Compound, Method, r²SCAN work of adhesion W_ad with MgO(001) [J/m²], Interface energy with MgO(001) (r2SCAN) [J/m²], r2SCAN ratio of work of adhesion on MgO(001) to work of cohesion
B1 LaBi, DFT-r2SCAN, 0.26, 1.34, 0.26